Ti3Rh4In [R-3m] | DFT (r2SCAN) | energy above the ground-state hull: 3 meV per atom | cohesion energy: 5.57 eV per atom | N(E_F): 0.64 per eV per atom | γ_band: 12.16 mJ/(mol K²) | ρ: 9.04 g/cm3
BaLa2Cu6 [P6/mmm] | DFT (r2SCAN) | energy above the ground-state hull: 54 meV per atom | cohesion energy: 3.79 eV per atom | N(E_F): 0.57 per eV per atom | γ_band: 12.06 mJ/(mol K²) | ρ: 6.76 g/cm3
Sr3Cd8Ge4 [I4/mmm] | DFT (r2SCAN) | energy above the ground-state hull: 0.0 meV per atom | cohesion energy: 2.35 eV per atom | N(E_F): 0.22 per eV per atom | γ_band: 7.7 mJ/(mol K²) | ρ: 6.58 g/cm3
Ca5Mg2Zn2Ga [P4/mbm] | DFT (r2SCAN) | energy above the ground-state hull: 106 meV per atom | cohesion energy: 2.12 eV per atom | N(E_F): 0.72 per eV per atom | γ_band: 17.1 mJ/(mol K²) | ρ: 2.63 g/cm3
Tb2Co3Ge5 [Ibam] | DFT (r2SCAN) | energy above the ground-state hull: 0.0 meV per atom | N(E_F): 0.47 per eV per atom | γ_band: 11.2 mJ/(mol K²) | ρ: 8.84 g/cm3 | net moment of the non-4f electrons: 0.91 μB per formula unit
TiCoZnAl [F-43m] | DFT (r2SCAN) | energy above the ground-state hull: 100 meV per atom | cohesion energy: 4.00 eV per atom | N(E_F): 0.09 per eV per atom | γ_band: 0.88 mJ/(mol K²) | ρ: 6.23 g/cm3
PdAuAl2 [P4/mmm] | DFT (r2SCAN) | energy above the ground-state hull: 75 meV per atom | cohesion energy: 4.27 eV per atom | N(E_F): 0.21 per eV per atom | γ_band: 1.96 mJ/(mol K²) | ρ: 9.85 g/cm3 | DFT+SOC formation energy: -0.607 eV per atom
NaIrIn5 [P4/mmm] | DFT (r2SCAN) | energy above the ground-state hull: 27 meV per atom | cohesion energy: 3.12 eV per atom | N(E_F): 0.35 per eV per atom | γ_band: 5.81 mJ/(mol K²) | ρ: 8.14 g/cm3 | DFT+SOC formation energy: -0.236 eV per atom
La2PtGe2 [C2/m] | DFT (r2SCAN) | energy above the ground-state hull: 6 meV per atom | cohesion energy: 5.36 eV per atom | N(E_F): 0.38 per eV per atom | γ_band: 4.45 mJ/(mol K²) | ρ: 8.32 g/cm3 | DFT+SOC formation energy: -1.096 eV per atom
Nb4InSnC2 [P-6m2] | DFT (r2SCAN) | energy above the ground-state hull: 6 meV per atom | cohesion energy: 6.33 eV per atom | N(E_F): 0.45 per eV per atom | γ_band: 8.56 mJ/(mol K²) | ρ: 8.24 g/cm3 | DFT+SOC formation energy: -0.501 eV per atom
Hf2V4Ga3C3 [C2/c] | DFT (r2SCAN) | energy above the ground-state hull: 0.0 meV per atom | cohesion energy: 5.93 eV per atom | N(E_F): 0.46 per eV per atom | γ_band: 13.0 mJ/(mol K²) | ρ: 8.70 g/cm3 | DFT+SOC formation energy: -0.703 eV per atom
Cr5Rh6Si [Immm] | DFT (r2SCAN) | energy above the ground-state hull: 0.0 meV per atom | cohesion energy: 4.88 eV per atom | N(E_F): 0.65 per eV per atom | γ_band: 18.5 mJ/(mol K²) | ρ: 9.34 g/cm3
Ti6Ni5Rh [C2/m] | DFT (r2SCAN) | energy above the ground-state hull: 46 meV per atom | cohesion energy: 5.17 eV per atom | N(E_F): 0.96 per eV per atom | γ_band: 27.1 mJ/(mol K²) | ρ: 6.98 g/cm3
BaSn6Te8 [P-3] | r²SCAN+rVV10 | energy above the ground-state hull: 101 meV per atom | cohesion energy: 3.29 eV per atom | N(E_F): 0.47 per eV per atom | γ_band: 16.7 mJ/(mol K²) | ρ: 6.13 g/cm3 | DFT+SOC formation energy: -0.413 eV per atom
La5Ru2Pt2 [Cmce] | DFT (r2SCAN) | energy above the ground-state hull: 66 meV per atom | cohesion energy: 5.51 eV per atom | N(E_F): 0.68 per eV per atom | γ_band: 14.49 mJ/(mol K²) | ρ: 9.32 g/cm3 | DFT+SOC formation energy: -0.638 eV per atom
La3Mg7In2 [R-3m] | DFT (r2SCAN) | energy above the ground-state hull: 100 meV per atom | cohesion energy: 2.61 eV per atom | N(E_F): 0.83 per eV per atom | γ_band: 23.5 mJ/(mol K²) | ρ: 4.16 g/cm3
HfTiNbSn [P4mm] | DFT (r2SCAN) | energy above the ground-state hull: 55 meV per atom | cohesion energy: 5.46 eV per atom | N(E_F): 0.64 per eV per atom | γ_band: 6.00 mJ/(mol K²) | ρ: 9.32 g/cm3 | DFT+SOC formation energy: -0.278 eV per atom
Sc2CoSi2 [C2/m] | DFT (r2SCAN) | energy above the ground-state hull: 2 meV per atom | cohesion energy: 5.24 eV per atom | N(E_F): 0.45 per eV per atom | γ_band: 5.30 mJ/(mol K²) | ρ: 4.24 g/cm3
La5Rh2Sn [I4/mcm] | DFT (r2SCAN) | energy above the ground-state hull: 22 meV per atom | cohesion energy: 4.94 eV per atom | N(E_F): 0.82 per eV per atom | γ_band: 15.44 mJ/(mol K²) | ρ: 7.26 g/cm3 | DFT+SOC formation energy: -0.720 eV per atom
Nb2MoZn [P4/mmm] | DFT (r2SCAN) | energy above the ground-state hull: 72 meV per atom | cohesion energy: 5.08 eV per atom | N(E_F): 0.40 per eV per atom | γ_band: 3.72 mJ/(mol K²) | ρ: 8.79 g/cm3
La4AuO7 [C2/m] | DFT (r2SCAN) | energy above the ground-state hull: 56 meV per atom | cohesion energy: 6.35 eV per atom | N(E_F): 0.04 per eV per atom | γ_band: 1.1 mJ/(mol K²) | ρ: 7.53 g/cm3 | DFT+SOC formation energy: -3.102 eV per atom
Zr3NbRu2 [P4/mmm] | DFT (r2SCAN) | energy above the ground-state hull: 48 meV per atom | cohesion energy: 6.45 eV per atom | N(E_F): 0.64 per eV per atom | γ_band: 9.06 mJ/(mol K²) | ρ: 8.59 g/cm3
Nb2VRu3 [Pmma] | DFT (r2SCAN) | energy above the ground-state hull: 45 meV per atom | cohesion energy: 6.35 eV per atom | N(E_F): 0.68 per eV per atom | γ_band: 9.66 mJ/(mol K²) | ρ: 9.98 g/cm3
Zn4Al3 [C2/m] | DFT (r2SCAN) | energy above the ground-state hull: 82 meV per atom | cohesion energy: 2.30 eV per atom | N(E_F): 0.30 per eV per atom | γ_band: 4.90 mJ/(mol K²) | ρ: 5.13 g/cm3
Sc4AuAsSe2 [P2/m] | DFT (r2SCAN) | energy above the ground-state hull: 76 meV per atom | cohesion energy: 4.91 eV per atom | N(E_F): 0.57 per eV per atom | γ_band: 10.80 mJ/(mol K²) | ρ: 6.08 g/cm3 | DFT+SOC formation energy: -1.496 eV per atom
La2CoAg [P21/m] | DFT (r2SCAN) | energy above the ground-state hull: 68 meV per atom | cohesion energy: 3.97 eV per atom | N(E_F): 0.59 per eV per atom | γ_band: 5.56 mJ/(mol K²) | ρ: 7.13 g/cm3
K2MgPd3F12 [C2/m] | DFT (r2SCAN) | energy above the ground-state hull: 73 meV per atom | cohesion energy: 3.66 eV per atom | N(E_F): 0.06 per eV per atom | γ_band: 2.5 mJ/(mol K²) | ρ: 3.59 g/cm3
V12RhGa3 [Pmmm] | DFT (r2SCAN) | energy above the ground-state hull: 24 meV per atom | cohesion energy: 4.65 eV per atom | N(E_F): 1.03 per eV per atom | γ_band: 39.0 mJ/(mol K²) | ρ: 7.11 g/cm3
HfNb2Te4Se2 [P3m1] | r²SCAN+rVV10 | energy above the ground-state hull: 79 meV per atom | cohesion energy: 4.76 eV per atom | N(E_F): 0.23 per eV per atom | γ_band: 4.86 mJ/(mol K²) | ρ: 6.86 g/cm3 | DFT+SOC formation energy: -0.797 eV per atom
MoB3 [R-3m] | DFT (r2SCAN) | energy above the ground-state hull: 2 meV per atom | cohesion energy: 6.39 eV per atom | N(E_F): 0.11 per eV per atom | γ_band: 1.00 mJ/(mol K²) | ρ: 5.83 g/cm3
Hf2RuIn [P4/mmm] | DFT (r2SCAN) | energy above the ground-state hull: 101 meV per atom | cohesion energy: 5.81 eV per atom | N(E_F): 0.66 per eV per atom | γ_band: 6.24 mJ/(mol K²) | ρ: 12.22 g/cm3 | DFT+SOC formation energy: -0.466 eV per atom
Mg2PdZn3 [R-3m] | DFT (r2SCAN) | energy above the ground-state hull: 0.0 meV per atom | cohesion energy: 2.40 eV per atom | N(E_F): 0.27 per eV per atom | γ_band: 3.78 mJ/(mol K²) | ρ: 6.09 g/cm3